First-principles data

DFT-r2SCAN gives Ca2RhHfO6 in P2_1/c, #14 a Ca 3d PDOS at EF (states/eV/Ca atom) of 0.018, a Rh 4d PDOS at EF (states/eV/Rh atom) of 0.94, a Hf 5d PDOS at EF (states/eV/Hf atom) of 0.014 and an O 2p PDOS at EF (states/eV/O atom) of 0.11. DFT-r2SCAN predicts that AgZn2Ga3 in Fddd, #70 has an Ag 4d PDOS at EF (states/eV/Ag atom) of 0.063, a Zn 3d PDOS at EF (states/eV/Zn atom) of 0.010, a Ga 4s PDOS at EF (states/eV/Ga atom) of 0.087 and a Ga 4p PDOS at EF (states/eV/Ga atom) of 0.30. DFT-r2SCAN predicts that Au6InAl3 in P21/m has an Au 5d PDOS at EF (states/eV/Au atom) of 0.070, an In 5s PDOS at EF (states/eV/In atom) of 0.14, an In 5p PDOS at EF (states/eV/In atom) of 0.30 and an Al 3p PDOS at EF (states/eV/Al atom) of 0.32. DFT-r2SCAN predicts that Y5Fe2Bi in I4/mcm has an Y 4d PDOS at EF (states/eV/Y atom) of 0.44, a Fe 3d PDOS at EF (states/eV/Fe atom) of 0.24, a Bi 6s PDOS at EF (states/eV/Bi atom) of 0.004 and a Bi 6p PDOS at EF (states/eV/Bi atom) of 0.064. DFT-r2SCAN predicts that Ag2MnGaS4 in I-4 has an Ag 4d PDOS at EF (states/eV/Ag atom) of 0.29, a Mn 3d PDOS at EF (states/eV/Mn atom) of 0.54, a Ga 4s PDOS at EF (states/eV/Ga atom) of 0.005, a Ga 4p PDOS at EF (states/eV/Ga atom) of 0.024 and a S 3p PDOS at EF (states/eV/S atom) of 0.55. DFT-r2SCAN gives SrY3Ir8 in R3m a Sr 4d PDOS at EF (states/eV/Sr atom) of 0.19, an Y 4d PDOS at EF (states/eV/Y atom) of 0.32 and an Ir 5d PDOS at EF (states/eV/Ir atom) of 0.89. DFT-r2SCAN gives Sc5In6 in Immm, #71 a Sc 3d PDOS at EF (states/eV/Sc atom) of 0.97, an In 5s PDOS at EF (states/eV/In atom) of 0.030 and an In 5p PDOS at EF (states/eV/In atom) of 0.23. DFT-r2SCAN gives CaY5S6 in C2/m a Ca 3d PDOS at EF (states/eV/Ca atom) of 0.24, an Y 4d PDOS at EF (states/eV/Y atom) of 0.71 and a S 3p PDOS at EF (states/eV/S atom) of 0.064. DFT-r2SCAN predicts that La2Rh5Zn2Bi in P4/mbm, #127 has a La 5d PDOS at EF (states/eV/La atom) of 0.24, a La 4f PDOS at EF (states/eV/La atom) of 0.034, a Rh 4d PDOS at EF (states/eV/Rh atom) of 0.41, a Zn 3d PDOS at EF (states/eV/Zn atom) of 0.012, a Bi 6s PDOS at EF (states/eV/Bi atom) of 0.059 and a Bi 6p PDOS at EF (states/eV/Bi atom) of 0.32. DFT-r2SCAN gives CaMg2Zn2In2 in R-3m, #166 a Ca 3d PDOS at EF (states/eV/Ca atom) of 0.46, a Zn 3d PDOS at EF (states/eV/Zn atom) of 0.007, an In 5s PDOS at EF (states/eV/In atom) of 0.013 and an In 5p PDOS at EF (states/eV/In atom) of 0.43. DFT-r2SCAN gives MoNi2Rh in Pmmn, #59 a Mo 4d PDOS at EF (states/eV/Mo atom) of 1.10, a Ni 3d PDOS at EF (states/eV/Ni atom) of 0.75 and a Rh 4d PDOS at EF (states/eV/Rh atom) of 0.69. r2SCAN+rVV10 gives La3Sb2S in Immm, #71 a La 5d PDOS at EF (states/eV/La atom) of 0.50, a La 4f PDOS at EF (states/eV/La atom) of 0.085, a Sb 5s PDOS at EF (states/eV/Sb atom) of 0.002, a Sb 5p PDOS at EF (states/eV/Sb atom) of 0.093 and a S 3p PDOS at EF (states/eV/S atom) of 0.037. DFT-r2SCAN predicts that MnRhPdSn in I-4m2, #119 has a Mn 3d PDOS at EF (states/eV/Mn atom) of 0.18, a Rh 4d PDOS at EF (states/eV/Rh atom) of 0.51, a Pd 4d PDOS at EF (states/eV/Pd atom) of 0.19, a Sn 5s PDOS at EF (states/eV/Sn atom) of 0.040 and a Sn 5p PDOS at EF (states/eV/Sn atom) of 0.35. DFT-r2SCAN gives LaYAg2As4 in P4mm, #99 a La 5d PDOS at EF (states/eV/La atom) of 0.14, a La 4f PDOS at EF (states/eV/La atom) of 0.056, an Y 4d PDOS at EF (states/eV/Y atom) of 0.13, an Ag 4d PDOS at EF (states/eV/Ag atom) of 0.051, an As 4s PDOS at EF (states/eV/As atom) of 0.021 and an As 4p PDOS at EF (states/eV/As atom) of 0.30. DFT-r2SCAN predicts that Ce2ReC2 in Pnma has a Ce 5d PDOS at EF (states/eV/Ce atom) of 0.39, a Ce 4f PDOS at EF (states/eV/Ce atom) of 1.51, a Re 5d PDOS at EF (states/eV/Re atom) of 0.41 and a C 2p PDOS at EF (states/eV/C atom) of 0.11. DFT-r2SCAN predicts that LaMoN3 in P4mm, #99 has a La 5d PDOS at EF (states/eV/La atom) of 0.034, a La 4f PDOS at EF (states/eV/La atom) of 0.028, a Mo 4d PDOS at EF (states/eV/Mo atom) of 0.064 and a N 2p PDOS at EF (states/eV/N atom) of 0.12.